DFT results

Formula & Theory & Remark & Result \\
\hline
Sr$_{2}$Si(001) [Pnma]/SrS(100) [Fm$\bar{3}$m] junction & r2SCAN+rVV10 & - & interfacial work of separation 0.657 J/m²; closest atomic contact across the interface 2.95 Å; interface dipole (ID) 0.349 eV \\
InSe(0001) [R3m]/Sc$_{2}$O$_{2}$S(0001) [P6$_{3}$/mmc] junction & r2SCAN+rVV10 & - & interfacial work of separation 0.26 J/m²; closest atomic contact across the interface 3.22 Å; interface dipole (ID) -0.09 eV \\
Sb(0001)/orthorhombic perovskite-type LaGaO$_{3}$(100) interface & r2SCAN+rVV10 & this method failed a lab check: a work of adhesion's change between two substrates & interfacial work of separation 0.43 J/m²; work of adhesion (lesser of the work of separation and twice the metal surface energy) 0.43 J/m²; wetting angle 65 ° \\
Bi(0001)/N-ended TaN(11$\bar{2}$1) (ε-TaN type) interface & r2SCAN+rVV10 & - & interfacial work of separation 1.01 J/m²; work of adhesion (lesser of the work of separation and twice the metal surface energy) 0.62 J/m²; wetting angle 0 °; interfacial spacing d 1.64 Å \\
AuSn$_{4}$(010) [Ccce]/AgInTe$_{2}$(001) [I$\bar{4}$2d] junction & r2SCAN+rVV10 & this method failed a lab check: work of separation & interfacial work of separation 0.657 J/m² \\
TiN(100) [Fm$\bar{3}$m]/CaIn$_{2}$P$_{2}$(0001) [P6$_{3}$/mmc] junction & r2SCAN+rVV10 & this method failed a lab check: work of separation & interfacial work of separation 1.28 J/m² \\
ZnO(0001)A [P6$_{3}$mc]/InGaO$_{3}$(0001) [P6$_{3}$/mmc] junction & r2SCAN+rVV10 & - & interfacial work of separation 1.79 J/m²; closest atomic contact across the interface 1.80 Å; interface dipole (ID) -0.118 eV \\
I4/mmm ZrAl3(001) on P-4m2 AlGaAs2(001) [zincblende (100)] & r2SCAN+rVV10 & this method failed a lab check: work of separation & interfacial work of separation 1.92 J/m² \\
BaSrTi$_{2}$O$_{6}$(100) [I4mm] [perovskite (110)]/Cu$_{2}$SnS$_{3}$(010) [Cc] junction & r2SCAN+rVV10 & - & interfacial work of separation 0.863 J/m²; closest atomic contact across the interface 1.92 Å \\
bilayer ThSe3 & r2SCAN+rVV10 & this method failed a lab check: work of separation & work of adhesion 0.278 J/m² \\
HfC(100) [Fm$\bar{3}$m]/BN(0001) [P6$_{3}$/mmc] junction & r2SCAN+rVV10 & this method failed a lab check: work of separation & interfacial work of separation 0.425 J/m² \\
NaTlO$_{2}$(10$\bar{1}$4) [R$\bar{3}$m]/ScAuSn(100) [F$\bar{4}$3m] junction & r2SCAN+rVV10 & - & interfacial work of separation 1.40 J/m²; closest atomic contact across the interface 1.99 Å \\
Mg(0001) [P6$_{3}$/mmc]/CuScO$_{2}$(11$\bar{2}$0) [P6$_{3}$/mmc] junction, lattice match 3 & r2SCAN+rVV10 & this method failed a lab check: work of separation & interfacial work of separation 0.931 J/m² \\
YP(100) [Fm$\bar{3}$m]/Mo(100) [Im$\bar{3}$m] junction & r2SCAN+rVV10 & - & interfacial work of separation 2.69 J/m²; closest atomic contact across the interface 2.47 Å; contact potential difference Φ(YP) − Φ(Mo) -0.00910 eV \\
TiTc(111) [Pm$\bar{3}$m]/WC(11$\bar{2}$0) [P$\bar{6}$m2] junction, lattice match 4 & r2SCAN+rVV10 & - & interfacial work of separation 5.17 J/m²; closest atomic contact across the interface 1.97 Å; contact potential difference Φ(TiTc) − Φ(WC) -0.545 eV \\
Bi(0001)/rock salt-type VN(110) interface & r2SCAN+rVV10 & - & interfacial work of separation 1.27 J/m²; work of adhesion (lesser of the work of separation and twice the metal surface energy) 0.622 J/m²; wetting angle 0 °; interfacial spacing d 2.34 Å \\
P63/mmc MoSe2(0001) on Pca21 CoAsS(010) & r2SCAN+rVV10 & - & interfacial work of separation 0.33 J/m²; closest atomic contact across the interface 3.23 Å; interface dipole (ID) -0.06 eV \\
Pbam PbZrO3(001) on P4/nmm LaOF(100) & r2SCAN+rVV10 & - & interfacial work of separation 1.31 J/m²; closest atomic contact across the interface 2.12 Å; interface dipole (ID) 1.16 eV \\
ScS(100) [Fm$\bar{3}$m]/PtSn$_{2}$(110) [Fm$\bar{3}$m] junction & r2SCAN+rVV10 & - & interfacial work of separation 1.18 J/m²; closest atomic contact across the interface 2.63 Å; contact potential difference Φ(ScS) − Φ(PtSn$_{2}$) -1.62 eV \\
Ti$_{2}$AlC(0001) [P6$_{3}$/mmc]/Nb$_{3}$S$_{4}$(10$\bar{1}$0) [P6$_{3}$/m] junction & r2SCAN+rVV10 & - & interfacial work of separation 3.17 J/m²; closest atomic contact across the interface 2.28 Å; contact potential difference Φ(Ti$_{2}$AlC) − Φ(Nb$_{3}$S$_{4}$) -0.27 eV \\
HoNiSb(100) [F$\bar{4}$3m]/InBr(010) [Cmcm] junction & r2SCAN+rVV10 & - & interfacial work of separation 1.10 J/m²; closest atomic contact across the interface 2.56 Å; interface dipole (ID) -0.41 eV \\
Ba$_{3}$SiO$_{5}$(112) [I4/mcm]/MgSc$_{2}$S$_{4}$(110) [Fd$\bar{3}$m] junction & r2SCAN+rVV10 & - & interfacial work of separation 1.30 J/m²; closest atomic contact across the interface 1.91 Å; interface dipole (ID) -2.95 eV \\
Cs$_{2}$O(0001) [R$\bar{3}$m]/InP(110) [F$\bar{4}$3m] junction, lattice match 3 & r2SCAN+rVV10 & - & interfacial work of separation 0.323 J/m²; closest atomic contact across the interface 3.55 Å; interface dipole (ID) -2.17 eV \\
Ti$_{2}$AlN(0001) [P6$_{3}$/mmc]/Rb$_{2}$S$_{3}$(010) [Cmc2$_{1}$] junction & r2SCAN+rVV10 & this method failed a lab check: work of separation & interfacial work of separation 3.48 J/m² \\
CaO(100) [Fm$\bar{3}$m]/GeTe(11$\bar{2}$0) [R3m] junction & r2SCAN+rVV10 & - & interfacial work of separation 0.49 J/m²; closest atomic contact across the interface 1.84 Å; interface dipole (ID) -1.64 eV \\
Sn(110) [I4$_{1}$/amd]/Ti$_{5}$Al$_{2}$C$_{3}$(0001) [R$\bar{3}$m] junction & r2SCAN+rVV10 & - & interfacial work of separation 3.16 J/m²; closest atomic contact across the interface 2.77 Å; contact potential difference Φ(Sn) − Φ(Ti$_{5}$Al$_{2}$C$_{3}$) -0.285 eV \\
I-42m Cu2CdGeTe4(110) on F-43m BN(110) & r2SCAN+rVV10 & - & interfacial work of separation 0.411 J/m²; closest atomic contact across the interface 2.11 Å; interface dipole (ID) -0.0901 eV \\
Sr$_{2}$ZnN$_{2}$(001) [I4/mmm]/CdSe(100) [F$\bar{4}$3m] junction & r2SCAN+rVV10 & - & interfacial work of separation 0.93 J/m²; closest atomic contact across the interface 2.16 Å; interface dipole (ID) -2.46 eV \\
Pt(111) [Fm$\bar{3}$m]/CuAl(10$\bar{1}$) [C2/m] junction, lattice match 2 & r2SCAN+rVV10 & - & interfacial work of separation 4.42 J/m²; closest atomic contact across the interface 2.34 Å; contact potential difference Φ(Pt) − Φ(CuAl) 1.46 eV \\
Ba$_{2}$PCl(10$\bar{1}$4) [R$\bar{3}$m]/InP(110) [F$\bar{4}$3m] junction & r2SCAN+rVV10 & - & interfacial work of separation 0.751 J/m²; closest atomic contact across the interface 2.46 Å; interface dipole (ID) -1.73 eV \\
Fm-3m Rb2PtCl6(110) on F-43m AlP(110) & r2SCAN+rVV10 & - & interfacial work of separation 0.56 J/m²; closest atomic contact across the interface 2.14 Å; interface dipole (ID) 0.74 eV \\
TiN(001)/molybdenum disilicide-type WSi$_{2}$(110) interface & r2SCAN+rVV10 & - & interfacial work of separation 2.19 J/m²; work of adhesion (lesser of the work of separation and twice the metal surface energy) 2.19 J/m²; wetting angle 77 °; interfacial spacing d 1.95 Å \\